1. Sc2YLaO6 [I-42m, No. 121]: DFT-PBEsol cell volume (20 atoms) 250.4 Å³, volume per atom 12.52 Å³
2. Sr2CaIn2As4 [C2/m]: DFT-PBEsol volume of the conventional unit cell (18 atoms) 492.2 Å³
3. beta-BeO: DFT (r2SCAN) unit cell volume 57.12 Å³, number of atoms in the cell 8
4. Fe2MgP2 [I4/mmm, No. 139]: DFT (r2SCAN) unit cell volume 128.3 Å³, number of atoms in the cell 10
5. Pt6Pd [R-3m, No. 166]: EAM (force field) volume of the conventional unit cell (hexagonal axes, 21 atoms) 326.9 Å³
6. Ba2InO3Br [P4/nmm]: DFT (r2SCAN) cell volume (Z = 2) 283.4 Å³, volume per atom 20.24 Å³
7. CsCuO [I4/mmm]: r²SCAN+D4 unit cell volume 579.8 Å³, number of formula units Z 8, volume per atom 24.16 Å³
8. CuYTeS [P2_1/c, No. 14]: r²SCAN+rVV10 unit cell volume 341.9 Å³, number of atoms in the cell 16, volume per atom 21.37 Å³